Simulation summary

At the r2SCAN meta-GGA level, RhAuNi2Ge2 (P4mm) shows a cell volume (Z = 1) of 82.42 Å³.

According to HSE06 hybrid DFT, Au2NiSn (P4/nmm) (remark: doubtful: it relaxed to a cell whose proportions differ from the given one's by over 8%) has a unit cell volume of 132.6 Å³ and a number of atoms in the cell of 8.

According to HSE06+D3(BJ), TiMo3S6Te2 (P3m1) has a unit-cell volume (12 atoms) of 221.5 Å³ and a volume per atom of 18.46 Å³.

At the DFT (PBEsol) level, Li2VNiS4 (C2/m) shows a volume of the conventional unit cell of 235.1 Å³ and a number of formula units Z of 2.

At the DFT (PBEsol) level, Cd5Se2Te3 (I-4m2) shows a volume of the unit cell of 633.3 Å³, a number of formula units Z of 2 and a volume per atom of 31.66 Å³.

At the HSE06 hybrid DFT level, ThSi2-type YSi2 (I41/amd) shows a volume of the conventional unit cell of 229.2 Å³ and a number of atoms in the cell of 12.

According to DFT-LDA, tetragonal AgInSe2 has a volume of the conventional unit cell of 426.9 Å³ and a number of formula units Z of 4.

According to r2SCAN meta-GGA, CaYAu2Ga4 (Amm2) has a cell volume (Z = 2) of 307.4 Å³ and a volume per atom of 19.21 Å³.

At the WC level, double perovskite Ba2ScSbO6 shows a unit cell volume (Z = 4) of 557.1 Å³ and a volume per atom of 13.93 Å³.

According to HSE06 hybrid DFT, RbKSe6 (C2/m) has a cell volume of 553.3 Å³, a number of formula units Z of 2 and a volume per atom of 34.58 Å³.

At the r²SCAN+U level, Li3Co2Fe3O8 (Im-3m) shows a volume of the unit cell (Z = 4) of 597.8 Å³.

According to r2SCAN meta-GGA, Ag2InF5 (Pnma) has a conventional cell volume of 426.9 Å³ and a number of formula units Z of 4.

At the DFT (PBEsol) level, HfV3B8 (P6/mmm) shows a cell volume of 98.05 Å³, a number of formula units Z of 1 and a volume per atom of 8.171 Å³.

According to r²SCAN+U, MgNiPt2O6 (Cmmm) has a unit cell volume (Z = 2) of 211.6 Å³ and a volume per atom of 10.58 Å³.

At the r2SCAN meta-GGA level, CuZn4 (P-3m1) shows a volume of the unit cell of 67.05 Å³ and a number of atoms in the cell of 5.

According to r2SCAN meta-GGA, DyZrPd6 (P4/mmm) has a unit-cell volume (Z = 1) of 131.9 Å³.